When monoclinic BaCa(BO3)F (Cm, No. 8) is calculated with r2SCAN, the ratio of bulk to shear moduli (K/G) is 3.21, the longitudinal sound velocity is 5.17 km s⁻¹, the shear sound velocity is 2.42 km s⁻¹, the average acoustic velocity is 2.73 km s⁻¹, the θD is 332 K and the amorphous limit of the lattice thermal conductivity is 0.93 W/m-K.
We ran r²SCAN+rVV10 on trigonal Ac2SiCl2 (P-3m1, No. 164) and found that its ratio of bulk to shear moduli (K/G) is 1.96, its longitudinal sound velocity is 3.82 km s⁻¹, its shear sound velocity is 2.11 km s⁻¹, its average acoustic velocity is 2.35 km s⁻¹, its θD is 222 K and its amorphous limit of the lattice thermal conductivity is 0.45 W/m-K.
We ran r2SCAN on monoclinic Rb2LiLa(BO3)2 (P21/c, No. 14) and found that its ratio of bulk to shear moduli (K/G) is 2.26, its longitudinal sound velocity is 4.77 km s⁻¹, its shear sound velocity is 2.52 km s⁻¹, its average acoustic velocity is 2.81 km s⁻¹, its θD is 339 K and its amorphous limit of the lattice thermal conductivity is 0.90 W/m-K.
When cubic Zr6PtBi (Pm-3, No. 200) is calculated with r2SCAN (remark: metallic, and in good metals electrons carry most of the heat), the ratio of bulk to shear moduli (K/G) is 2.08, the longitudinal sound velocity is 4.60 km s⁻¹, the shear sound velocity is 2.49 km s⁻¹, the average acoustic velocity is 2.78 km s⁻¹, the θD is 298 K and the amorphous limit of the lattice thermal conductivity is 0.69 W/m-K.
We ran r2SCAN on hexagonal Ca6CoN5 (P63/mcm, No. 193) and found that its ratio of bulk to shear moduli (K/G) is 2.09, its longitudinal sound velocity is 6.70 km s⁻¹, its shear sound velocity is 3.62 km s⁻¹, its average acoustic velocity is 4.04 km s⁻¹, its θD is 469 K and its amorphous limit of the lattice thermal conductivity is 1.2 W/m-K.
We ran r2SCAN on rhombohedral Zr3Co8Cu (R3m, No. 160) (remark: metallic, and in good metals electrons carry most of the heat) and found that its ratio of bulk to shear moduli (K/G) is 4.29, its longitudinal sound velocity is 5.06 km s⁻¹, its shear sound velocity is 2.13 km s⁻¹, its average acoustic velocity is 2.41 km s⁻¹, its θD is 303 K and its amorphous limit of the lattice thermal conductivity is 0.92 W/m-K.
We ran r2SCAN on cubic Ti3Bi (Pm-3n, No. 223) (remark: metallic, and in good metals electrons carry most of the heat) and found that its ratio of bulk to shear moduli (K/G) is 1.99, its longitudinal sound velocity is 4.83 km s⁻¹, its shear sound velocity is 2.65 km s⁻¹, its average acoustic velocity is 2.95 km s⁻¹, its θD is 331 K and its amorphous limit of the lattice thermal conductivity is 0.80 W/m-K.
We ran r2SCAN on trigonal InAl2F9 (P321, No. 150) and found that its ratio of bulk to shear moduli (K/G) is 0.63, its longitudinal sound velocity is 4.67 km s⁻¹, its shear sound velocity is 3.34 km s⁻¹, its average acoustic velocity is 3.61 km s⁻¹, its θD is 467 K and its amorphous limit of the lattice thermal conductivity is 1.2 W/m-K.